Simulation summary

crystal	symmetry	method	static dielectric constant
β-sodium metagallate	-	r²SCAN	6.2
ScAl$_7$N$_8$	Cm	r²SCAN	8.9